Ga₂AlN₃ (Imm2), point defect V_Ga | r²SCAN with HSE06 band edges | number of unpaired electrons (q = +3) 0.00 | number of unpaired electrons (q = +1) 2 | number of unpaired electrons (q = 0) 3 | number of unpaired electrons (q = -1) 2 | number of unpaired electrons (q = -2) 1 | number of unpaired electrons (q = -3) 0.00
Na2BeB2O5 (C2/c), Na vacancy | r²SCAN with HSE06 band edges (remark: further charges may be stable) | number of unpaired electrons (q = 0) 1 | number of unpaired electrons (q = -1) 0.00
La₃AgSiSe₇ (P6₃), point defect Ag_La | r²SCAN with HSE06 band edges | number of unpaired electrons (q = 0) 0.00 | number of unpaired electrons (q = -1) 1 | number of unpaired electrons (q = -2) 0.00
Li₂CN₂ (I4/mmm), point defect Liᵢ | r²SCAN with HSE06 band edges (remark: further charges may be stable) | number of unpaired electrons (q = +1) 0.00 | number of unpaired electrons (q = 0) 1
CdZnSe2 (R3m), Zn vacancy | r²SCAN+rVV10 with HSE06 band edges | number of unpaired electrons (q = -1) 1 | number of unpaired electrons (q = -2) 0.00
Mg₂HgTe₃ (Cc), point defect Te_Hg | r²SCAN+rVV10 with HSE06 band edges | number of unpaired electrons (q = +2) 0.00 | number of unpaired electrons (q = +1) 1 | number of unpaired electrons (q = 0) 0.00 | number of unpaired electrons (q = -1) 1 | number of unpaired electrons (q = -2) 0.00
MgZn₃O₄ (Pmn2₁), point defect V_Zn, site 2a at 0 0.83 0.5 | r²SCAN with HSE06 band edges | number of unpaired electrons (q = -1) 1 | number of unpaired electrons (q = -2) 0.00
hexagonal Ga₂S₃ (P6₁), point defect Ni_Ga, site 6a at 0.02 0.36 0.66 | r²SCAN with HSE06 band edges | number of unpaired electrons (q = +1) 2 | number of unpaired electrons (q = 0) 3 | number of unpaired electrons (q = -1) 2 | number of unpaired electrons (q = -2) 1
Sr3AlP3 (Cmce), P on Al's site | r²SCAN+rVV10 with HSE06 band edges (remark: further charges may be stable) | number of unpaired electrons (q = +2) 0.00 | number of unpaired electrons (q = 0) 0.00 | number of unpaired electrons (q = -1) 1
AgCd₂GaS₄ (I4̄2m), point defect Ni_Ga | r²SCAN with HSE06 band edges (remark: further charges may be stable) | number of unpaired electrons (q = 0) 3 | number of unpaired electrons (q = -1) 2
rhombohedral LaAlO₃ (R3̄c), point defect Cr_Al | r²SCAN with HSE06 band edges | number of unpaired electrons (q = +3) 0.00 | number of unpaired electrons (q = +2) 1 | number of unpaired electrons (q = +1) 2 | number of unpaired electrons (q = 0) 3
MgCd₃Se₄ (P4̄3m), point defect Se_Cd | r²SCAN+rVV10 with HSE06 band edges | number of unpaired electrons (q = +2) 0.00 | number of unpaired electrons (q = +1) 1 | number of unpaired electrons (q = 0) 0.00 | number of unpaired electrons (q = -1) 1 | number of unpaired electrons (q = -2) 0.00
cubic Zn₂Ti₃O₈, point defect Al_Ti | r²SCAN with HSE06 band edges (remark: further charges may be stable) | number of unpaired electrons (q = +1) 0.00 | number of unpaired electrons (q = 0) 1 | number of unpaired electrons (q = -1) 0.00
Li2PdO2 (Immm), Cl on O's site | r²SCAN with HSE06 band edges (remark: further charges may be stable) | number of unpaired electrons (q = +1) 0.00 | number of unpaired electrons (q = 0) 1
cubic In₂O₃, point defect Mg_In, site 24d at 0.28 0 0.25 | r²SCAN with HSE06 band edges | number of unpaired electrons (q = 0) 1 | number of unpaired electrons (q = -1) 0.00
CuAuGa₂O₄ (P6̄m2), point defect Ga_Cu | r²SCAN with HSE06 band edges (remark: further charges may be stable) | number of unpaired electrons (q = +2) 0.00 | number of unpaired electrons (q = +1) 1 | number of unpaired electrons (q = 0) 0.00